Simulation summary

Sc2Sn5 in Pmmn was studied in r²SCAN, where its shear modulus equals 39.5 GPa, its modulus of elasticity equals 99.1 GPa, its Poisson's ratio equals 0.26, its crystal density equals 6.71 g cm⁻³, its bulk modulus equals 67.0 GPa and its universal anisotropic index equals 0.37. AgO6PdPt2 in #65 was studied in r²SCAN, where its normalized volume derivative of the magnetic moment, (V/M)(dM/dV) equals -0.53 and its bulk modulus equals 206 GPa. MgTaF6 in C2/m was studied in r²SCAN, where its distance to the convex hull equals 74 meV per atom, its cohesive energy per atom equals 5.34 eV per atom, its crystal density equals 4.57 g cm⁻³ and its DFT+SOC formation energy equals -3.475 eV per atom. ordered Ge0.25Si0.75 in #59 was studied in LDA, where its calculated band-gap energy equals 0.42 eV. Pd2S in I41/amd was studied in r2SCAN+rVV10, where its formation enthalpy equals -0.29 eV per atom. AlSbSeZn in #160 was studied in optPBE-vdW, where its frequency of the lowest Γ-point optical mode (negative values denote imaginary frequencies) equals 48.58 cm-1. Within r²SCAN, As4HfNi3PdTi2 in #6 is found to have a PDOS(EF) of hafnium 5d orbitals per eV per atom of Hf of 0.24, a PDOS(EF) of titanium 3d orbitals per eV per atom of Ti of 0.45, a PDOS(EF) of nickel 3d orbitals per eV per atom of Ni of 0.16, a PDOS(EF) of palladium 4d orbitals per eV per atom of Pd of 0.084, a PDOS(EF) of arsenic 4s orbitals per eV per atom of As of 0.004 and a PDOS(EF) of arsenic 4p orbitals per eV per atom of As of 0.062. Within r²SCAN, BaCa2O8V2 in #148 is found to have a largest ωLO among the polar modes of 936 cm-1. a (210)-oriented enargite-type copper selenophosphate surface was studied in r²SCAN, where its surface formation energy equals 0.31 J/m2. Within r²SCAN, MoPt2Cu in P4/mmm is found to have a calculated band-gap energy of 0.00 eV. Mobile holes (h⁺) in BaF8Mg2Sr in #82 was studied in HSE06 + SOC (remark: The holes are so heavy that they may hop rather than move in bands, which the calculation assumes), where its Seebeck coefficient at 300 K and a carrier concentration of 1e+18 cm⁻³ equals 765 μV K⁻¹, its Seebeck coefficient at 300 K and a carrier concentration of 1e+19 cm⁻³ equals 567 μV K⁻¹, its Seebeck coefficient at 300 K and a carrier concentration of 1e+20 cm⁻³ equals 370 μV K⁻¹ and its Seebeck coefficient at 300 K and a carrier concentration of 1e+21 cm⁻³ equals 184 μV K⁻¹. In(101) [I4/mmm]/ScAs(100) [Fm-3m] was studied in r2SCAN+rVV10, where its work of separation equals 0.821 J/m2, its shortest film–substrate distance equals 2.81 Å and its V_CPD equals -0.339 eV. CsKSbTl in #38 was studied in r2SCAN+rVV10, where its cell volume per atom equals 43.9 Å³ per atom. The (101) surface of ErZn2 in Imma (ending in 2 Zn over Er) was studied in r²SCAN, where its direction-averaged surface stress (tensile positive) equals 0.9 N/m. Within HSE06, SrCuAgGeS3Se in P1 is found to have a formation enthalpy of -0.87 eV per atom. Al7As4P2Sb in #160 (at p = 4 GPa) was studied in TM, where its cell volume per atom equals 21.7 Å³ per atom.